* Mg<sub>2</sub>Cd<sub>2</sub>TeSe<sub>3</sub> (C2), N substitutional on Te, in the growth that favours it most: r2SCAN+rVV10 with HSE06 band edges (remark: further charges may be stable) formation energy E<sub>f</sub> of the defect with charge +1 for a Fermi level at the top of the valence band 3.41 eV, formation energy E<sub>f</sub> of the defect with charge 0 for a Fermi level at the top of the valence band 3.13 eV, formation energy E<sub>f</sub> of the defect with charge -1 for a Fermi level at the top of the valence band 3.50 eV
* calcium bismuth fluoride Ca<sub>2</sub>BiF (P2<sub>1</sub>/c), La substitutional on Ca, site 4e at 0.36 0.51 0.22, in the growth that favours it most: r2SCAN+rVV10 with HSE06 band edges formation energy E<sub>f</sub> of the defect with charge +1 for a Fermi level at the top of the valence band -0.52 eV, formation energy E<sub>f</sub> of the defect with charge -1 for a Fermi level at the top of the valence band 2.49 eV, formation energy E<sub>f</sub> of the defect with charge -2 for a Fermi level at the top of the valence band 4.42 eV
* SrCaTeSe (R3m), Fe substitutional on Ca, in the growth that favours it most: r2SCAN+rVV10 with HSE06 band edges formation energy E<sub>f</sub> of the defect with charge +2 for a Fermi level at the top of the valence band 1.10 eV, formation energy E<sub>f</sub> of the defect with charge +1 for a Fermi level at the top of the valence band 0.77 eV, formation energy E<sub>f</sub> of the defect with charge 0 for a Fermi level at the top of the valence band 1.26 eV, formation energy E<sub>f</sub> of the defect with charge -1 for a Fermi level at the top of the valence band 3.00 eV, formation energy E<sub>f</sub> of the defect with charge -2 for a Fermi level at the top of the valence band 5.97 eV
* CsTaB2O6 (Pmn21), interstitial H, in the growth that favours it most: r2SCAN with HSE06 band edges formation energy E<sub>f</sub> of the defect with charge +1 for a Fermi level at the top of the valence band -2.53 eV, formation energy E<sub>f</sub> of the defect with charge -1 for a Fermi level at the top of the valence band 5.17 eV
* La<sub>2</sub>O<sub>2</sub>Se (P-3m1), vacancy on the O sublattice, in the growth that favours it most: r2SCAN with HSE06 band edges (remark: further charges may be stable) formation energy E<sub>f</sub> of the defect with charge +2 for a Fermi level at the top of the valence band -3.90 eV, formation energy E<sub>f</sub> of the defect with charge +1 for a Fermi level at the top of the valence band -2.28 eV, formation energy E<sub>f</sub> of the defect with charge 0 for a Fermi level at the top of the valence band 0.36 eV
* chalcopyrite ZnSnSb<sub>2</sub>, interstitial Sn, in the growth that favours it most: r2SCAN+rVV10 with HSE06 band edges (remark: further charges may be stable) formation energy E<sub>f</sub> of the defect with charge +2 for a Fermi level at the top of the valence band 1.85 eV, formation energy E<sub>f</sub> of the defect with charge 0 for a Fermi level at the top of the valence band 2.67 eV
* wurtzite-stannite Cu<sub>2</sub>CdSiSe<sub>4</sub>, Cr substitutional on Cu, in the growth that favours it most: r2SCAN with HSE06 band edges formation energy E<sub>f</sub> of the defect with charge +1 for a Fermi level at the top of the valence band 0.72 eV, formation energy E<sub>f</sub> of the defect with charge 0 for a Fermi level at the top of the valence band 1.53 eV
* strontium calcium oxide SrCa<sub>5</sub>O<sub>6</sub> (C2/m), Ca-on-Sr antisite defect, in the growth that favours it most: r2SCAN with HSE06 band edges (remark: Its formation energy is below zero at every Fermi level, so either the crystal takes up this defect in bulk, or a competing phase that would limit it isn't listed) formation energy E<sub>f</sub> of the defect with charge 0 for a Fermi level at the top of the valence band -0.17 eV